Calculated properties

tetragonal Hf<sub>4</sub>FeP in P4/mcc, tetragonal was studied in DFT-r2SCAN, where its principal component of the electric field gradient at the phosphorus site equals 7.23 ×10²¹ V/m² and its phosphorus electric field gradient (EFG) asymmetry parameter equals 0.00.
Within r²SCAN+rVV10, tetragonal SrRuB in P4/nmm, tetragonal is found to have a principal component of the electric field gradient at the strontium site of -9.12 ×10²¹ V/m², a strontium electric field gradient (EFG) asymmetry parameter of 0.00, a Sr quadrupolar coupling constant C<sub>Q</sub> (absolute value) of 67.3 MHz, a Sr NQR frequency ν<sub>NQR</sub> (highest line) of 11.2 MHz, a principal component of the electric field gradient at the ruthenium site of 16.8 ×10²¹ V/m² and a ruthenium electric field gradient (EFG) asymmetry parameter of 0.00.